DFT results

r2SCAN with HSE06 band edges gives indium-site manganese in cubic spinel AgIn5S8 (F-43m, cubic) (at (0.63, 0.63, 0.63) on a 16e lattice site) a zero phonon line (hole capture at charge 0) of 0.73 eV. r²SCAN gives Ti2V2Al3 (Cmmm, orthorhombic) an electrons per atom (filled shells, Ti 3d) of 3.0, a band centre from the Fermi level (filled shells, Ti 3d) of -1.41 eV, an electrons per atom (filled shells, V 3d) of 4.0, a band centre from the Fermi level (filled shells, V 3d) of -1.50 eV, an electrons per atom (filled shells, Al 3p) of 2.4 and a band centre from the Fermi level (filled shells, Al 3p) of -3.20 eV. r2SCAN+rVV10 with HSE06 band edges predicts that a RhTe(10-10) [P6_3/mmc]/CaI2(0001) [P-3m1] stack (remark: this method failed a lab check: a barrier's change between two metals on one substrate) has an electron barrier of 2.11 eV and a hole barrier of 2.17 eV. r²SCAN predicts that Ac4GeS3 (I4/mmm) has a formation energy of -2.02 eV per atom.